Tl₂AgCuTe₂ [P-4m2] by r²SCAN -> unit cell volume (6 atoms) 170.6 Å³, volume per atom 28.43 Å³
Mg₂HfS₃O [Cm] by r²SCAN+D3(BJ) -> unit cell volume 285.7 Å³, number of atoms in the cell 14